We ran r2SCAN on LiZn₂BO₄ (I-42m, no. 121) and found that its volume of the unit cell is 152.0 Å³, its number of atoms in the cell is 16 and its volume per atom is 9.500 Å³.
We ran PBEsol on ZrTiO4 (P21) and found that its conventional cell volume (12 atoms) is 122.6 Å³ and its volume per atom is 10.22 Å³.
When Ta₂V₂Si₄Sb₃P (I4mm, no. 107) is calculated with HISS, the cell volume V is 386.0 Å³ and the number of formula units Z is 2.
We ran r²SCAN+rVV10 on tin selenide (P6₃mc, no. 186) and found that its volume of the unit cell (8 atoms) is 230.4 Å³.
We ran revPBE on AgTe (Pnma) (remark: it relaxed far from the starting structure) and found that its volume of the unit cell is 913.9 Å³ and its number of atoms in the cell is 32.
We ran PET-OMat-S (machine-learned potential) on K₄SnP₂ (R-3m, no. 166) and found that its unit-cell volume (hexagonal axes) is 799.4 Å³ and its number of atoms in the cell is 21.
We ran RPBE on ZrLi (Pm-3m) and found that its conventional cell volume (2 atoms) is 39.24 Å³.
When ordered Ba₀.₂Ca₀.₈Te (R-3m, no. 166) is calculated with r²SCAN+rVV10, the volume of the unit cell (hexagonal axes) is 2042 Å³ and the number of atoms in the cell is 60.
We ran r2SCAN on sodium orthoantimonate (P4₁22, no. 91) and found that its conventional cell volume (Z = 4) is 387.7 Å³ and its volume per atom is 12.12 Å³.
We ran r²SCAN+rVV10 on Hf3Zn5 (Cmcm) and found that its conventional cell volume is 531.8 Å³, its number of formula units Z is 4 and its volume per atom is 16.62 Å³.
We ran r2SCAN on ScTaRe₃Al (P6₃mc, no. 186) and found that its cell volume V (Z = 2) is 197.3 Å³ and its volume per atom is 16.44 Å³.
When CdZn2Te3 (P3m1) is calculated with PBE, the cell volume V is 190.1 Å³ and the number of atoms in the cell is 6.